First-principles data

Task: estimate the r2SCAN meta-GGA result for CaAu6In (Pm-3).
Answer: ε1 at 633 nm -9.0 and imaginary part of the dielectric function at 633 nm 12

Q: What does r2SCAN meta-GGA give for Ca2Mg(BO3)2 (C2/m)?
A: The average on-site force constant of Ca is 112 N/m, the average on-site force constant of Mg is 186 N/m, the average on-site force constant of B is 636 N/m and the average on-site force constant of O is 317 N/m.

Q: What does r2SCAN+rVV10 give for C16H22CdN4O8 (P-1)?
A: The Bader partial charge averaged over N sites is -1.09 e, the Bader partial charge averaged over H sites is 0.29 e, the Bader partial charge averaged over Cd sites is 1.38 e, the Bader partial charge averaged over C sites is 0.42 e and the Bader partial charge averaged over O sites is -1.27 e.

Q: What does r2SCAN meta-GGA give for BiGaCrO6 (P4_2nm)?
A: The density-of-states mass of conduction electrons is 8.8 m₀, the 300 K effective density of conduction-band states NC is 6.5e+20 cm⁻³, the splitting between the lowest CB and the next like-spin CB is 0.00 eV, the hole effective mass mh* is 9.5 m₀, the m*_DOS,h is 14 m₀ and the 300 K effective density of valence-band states NV is 1.3e+21 cm⁻³.

Q: What does r2SCAN meta-GGA give for SrNi2Pt (R-3m)?
A: The ⟨V_Bader⟩(Sr) is 19.8 Å^3, the ⟨V_Bader⟩(Ni) is 15.7 Å^3 and the ⟨V_Bader⟩(Pt) is 26.5 Å^3.

Task: estimate the r2SCAN meta-GGA result for LaCoSb (Cmcm).
Answer: ⟨V_Bader⟩(La) 23.5 Å^3, ⟨V_Bader⟩(Co) 18.9 Å^3 and ⟨V_Bader⟩(Sb) 31.2 Å^3

Task: estimate the r2SCAN meta-GGA result for LaRhAs (P6_3/mmc).
Answer: unscreened intraband plasma energy 4.24 eV, minimum Drude plasma frequency over polarization directions 2.47 eV, lowest volume plasmon energy Ep 13.67 eV, negative of the ratio of the real to the imaginary part of the permittivity at 633 nm 0.03, solar absorptance at zero transmittance 47 % and daylight transmittance of a 10 nm film 43 %

Q: What does r2SCAN meta-GGA give for BaRu(BO3)2 (R-3c)?
A: The energy separation to the next valence band of the same spin is 0.62 eV.

Q: What does DFT (PBEsol) give for BSiAsN4 (R3)?
A: The volume per atom is 13.1 Å^3/atom.

Q: What does r2SCAN+SOC give for free carriers (electrons) in La11Y5O24 (C2)?
A: The S at carrier concentration 1e+18 cm⁻³ and T = 900 K is -584 μV K⁻¹, the S at carrier concentration 1e+19 cm⁻³ and T = 900 K is -387 μV K⁻¹, the S at carrier concentration 1e+20 cm⁻³ and T = 900 K is -198 μV K⁻¹ and the S at carrier concentration 1e+21 cm⁻³ and T = 900 K is -43 μV K⁻¹.

Q: What does r2SCAN meta-GGA give for Sc5NiAl4 (P4/mmm)?
A: The calculated band gap Eg is 0.00 eV.

Q: What does DFT (PBEsol) give for Cs3MnO4 (I-42m) (remark: doubtful)?
A: The reciprocal of the direction-averaged inverse hole effective mass is 3.038 m₀.

Task: estimate the r2SCAN+U result for SrLaCuSbO6 (Pc).
Answer: electric field gradient (EFG) Vzz at strontium nuclei -4.46 ×10²¹ V/m², ηQ(Sr) 0.26, unsigned quadrupole coupling constant (QCC) of Sr 32.9 MHz, frequency of the uppermost Sr NQR line 5.45 MHz, electric field gradient (EFG) Vzz at lanthanum nuclei -9.14 ×10²¹ V/m² and ηQ(La) 0.27

Task: estimate the r2SCAN meta-GGA result for a (110) slab of beta-magnesium pyrophosphate (C2/m) (2 O termination above Mg, from the bulk band edges).
Answer: VBM depth below vacuum 7.75 eV

Q: What does HSE06 hybrid DFT give for CsRb2HgF6 (P2_1/c)?
A: The calculated smallest direct gap is 1.59 eV and the calculated fundamental gap including spin–orbit effects is 1.62 eV.

Q: What does r2SCAN meta-GGA give for Ba2Ir2In3Sn (Cm)?
A: The hyperbolic bandwidth is 0.00 eV and the average imaginary part of the interband relative permittivity (800–2500 nm) is 33.